Computed values

At the r2SCAN level, ScGaB2O6 [C2/c, No. 15] shows a volume of the conventional unit cell (40 atoms) of 336.4 Å³.
At the PBEsol level, MgZn3Se2Te2 [Pm, No. 6] shows a volume of the conventional unit cell of 209.2 Å³ and a number of formula units Z of 1.
According to r2SCAN, TaNb4V [P4/mmm] has a volume of the conventional unit cell (Z = 1) of 104.9 Å³.
At the r2SCAN level, intermetallic PdZn5 [Amm2, No. 38] shows a volume of the conventional unit cell (Z = 2) of 167.0 Å³ and a volume per atom of 13.92 Å³.
At the r²SCAN+rVV10 level, Cs2PuO2Br4 [P21/c, No. 14] shows a volume of the conventional unit cell of 585.2 Å³ and a number of atoms in the cell of 18.
According to EAM (force field), FeNi3Al4 [P4/mmm] has a volume of the conventional unit cell (Z = 1) of 106.7 Å³ and a volume per atom of 13.33 Å³.
According to r²SCAN+U, RbFeO2 (rubidium ferrite) [R-3c, No. 167] has a volume of the conventional unit cell (hexagonal axes, Z = 12) of 818.9 Å³.
According to r2SCAN, aluminum gallium vanadium oxide (AlGaV2O8) [P-1, No. 2] has a volume of the conventional unit cell of 227.3 Å³ and a number of atoms in the cell of 24.
At the PBEsol level, cesium rubidium chromium fluoride (Cs2RbCrF6) [Fm-3m, No. 225] shows a volume of the conventional unit cell of 758.2 Å³, a number of formula units Z of 4 and a volume per atom of 18.95 Å³.
At the SevenNet-l3i5 (machine-learned potential) level, intermetallic Mg6AgSn [P4/mmm, No. 123] shows a volume of the conventional unit cell of 173.9 Å³ and a number of atoms in the cell of 8.
According to PET-OMAD-S (machine-learned potential), beryllium mercury zinc sulfide (BeHgZnS3) [Imm2, No. 44] has a volume of the conventional unit cell of 229.5 Å³ and a number of formula units Z of 2.
According to r2SCAN, LiAgTe [F-43m] has a volume of the conventional unit cell (12 atoms) of 287.6 Å³.
At the PBEsol level, V2N (divanadium nitride) [I41/amd, No. 141] shows a volume of the conventional unit cell of 125.0 Å³ and a number of atoms in the cell of 12.
According to r2SCAN, barium hafnium niobium telluride (Ba2HfNbTe6) [P1, No. 1] has a volume of the conventional unit cell of 697.8 Å³, a number of atoms in the cell of 20 and a volume per atom of 34.89 Å³.
At the PET-OMAD-S+D3(BJ) (machine-learned potential) level, Si3GeS4Se4 [P1, No. 1] shows a volume of the conventional unit cell (12 atoms) of 273.1 Å³.
At the rSCAN level, Zr2CN [R-3m, No. 166] shows a volume of the conventional unit cell (hexagonal axes) of 301.2 Å³ and a number of atoms in the cell of 24.
At the vdW-DF-cx level, strontium cadmium tin hydride (SrCdSnH2) [P3m1, No. 156] shows a volume of the conventional unit cell of 93.03 Å³, a number of atoms in the cell of 5 and a volume per atom of 18.61 Å³.
At the r²SCAN+rVV10 level, NaGaO2 (sodium gallate) [Fd-3m, No. 227] shows a volume of the conventional unit cell of 634.2 Å³ and a number of atoms in the cell of 64.
At the r2SCAN level, Mg3TeO6 (magnesium orthotellurate) [Ia-3, No. 206] shows a volume of the conventional unit cell (Z = 8) of 869.6 Å³.
According to r2SCAN, InGa3Al2As2Sb4 [C2, No. 5] has a volume of the conventional unit cell of 543.1 Å³ and a number of formula units Z of 2.
According to MACE-MPA-0 (machine-learned potential), Co2Pd3Si10 [I4/mmm] has a volume of the conventional unit cell of 448.4 Å³, a number of formula units Z of 2 and a volume per atom of 14.95 Å³.
At the PBEsol level, intermetallic ScPtRhIn [F-43m, No. 216] shows a volume of the conventional unit cell of 265.9 Å³ and a number of formula units Z of 4.
At the r2SCAN level, strontium platinum germanide (SrPtGe) [Pnma, No. 62] shows a volume of the conventional unit cell of 258.7 Å³, a number of formula units Z of 4 and a volume per atom of 21.56 Å³.
According to HSE06, Cd3Sn3Bi2AsSb3 [Cm, No. 8] has a volume of the conventional unit cell of 836.0 Å³, a number of formula units Z of 2 and a volume per atom of 34.83 Å³.